Experiment gives Au on AlSb a Schottky barrier for electrons of 1.08 eV (n-type) and a Schottky barrier for holes of 0.55 eV (interface Fermi level relative to valence band maximum).
Task: estimate the r²SCAN with HSE06 band edges result for a film of gold on aluminum antimonide (001) (remark: this method failed a lab check: a barrier's change between two contacts on one III–V crystal; this method failed a lab check: a barrier's change between two nitrides or other such compounds on Si or Ge).
Answer: Schottky barrier Φ_n 1.05 eV and Schottky barrier Φ_p 0.522 eV

Q: What does r²SCAN+rVV10 with HSE06 band edges give for gold(111) [Fm-3m] deposited on BaB2Se6(001) [Cmce] (remark: this method failed a lab check: a barrier's change between two metals on one substrate)?
A: The Schottky barrier Φ_n is 1.20 eV and the Schottky barrier Φ_p is 1.39 eV.

Task: estimate the r²SCAN+rVV10 with HSE06 band edges result for tungsten disilicide (110) [I4/mmm] deposited on magnesium silicon arsenide (100) [I-42d] (remark: this method failed a lab check: a barrier's change between two metals on one substrate).
Answer: Schottky barrier Φ_n 0.94 eV and Schottky barrier Φ_p 0.81 eV

Q: What does r²SCAN+rVV10 with HSE06 band edges give for a Pt3Sn(111) coating on beryllium oxide (10−10)?
A: The Schottky barrier Φ_n is 5.74 eV.

Task: estimate the r²SCAN+rVV10 with HSE06 band edges result for silver(111) [Fm-3m] deposited on KLaO2(0001) [R-3m] (remark: this method failed a lab check: a barrier's change between two metals on one substrate).
Answer: Schottky barrier Φ_n 4.43 eV and Schottky barrier Φ_p 0.702 eV

Task: estimate the r²SCAN+rVV10 with HSE06 band edges result for Fm-3m TiN(100) on Fm-3m SrS(100), fit 2 (remark: this method failed a lab check: a barrier's change between two metals on one substrate).
Answer: Schottky barrier Φ_n 0.744 eV and Schottky barrier Φ_p 2.67 eV

Task: estimate the r²SCAN+rVV10 with HSE06 band edges result for titanium(0001) [P6_3/mmc] deposited on gallium(III) selenide (010) [Cc] (remark: this method failed a lab check: a barrier's change between two metals on one substrate).
Answer: Schottky barrier Φ_n 0.98 eV and Schottky barrier Φ_p 1.08 eV

Task: estimate the r²SCAN with HSE06 band edges result for a film of VNi3 on SiGe(110) (remark: this method failed its lab check).
Answer: Schottky barrier Φ_n 0.60 eV and Schottky barrier Φ_p 0.44 eV